Computed values

At the HSE06 with spin–orbit coupling level, p-type conduction in Ca₃P₃N₇ (P2/c) shows a max. power factor/τ (T = 300 K) of 15 ×10¹⁰ W/(m K² s), a max. power factor/τ (T = 600 K) of 27 ×10¹⁰ W/(m K² s) and a max. power factor/τ (T = 900 K) of 34 ×10¹⁰ W/(m K² s).
According to HSE06 hybrid DFT, MnCu₂YSr₂O₇ (Ima2) has a calculated direct band gap of 2.21 eV.
According to r2SCAN meta-GGA, Pd₃Mg₂P₂ (C2/m) has a mean atomic volume of 15.8 Å^3/atom.
At the r2SCAN+rVV10 with HSE06 band edges level, the 2D heterostructure SnSe₂/MoSeTe (remark: unreliable, as it has next to no gap) shows a CBO (top layer relative to the bottom layer) of -1.239 eV.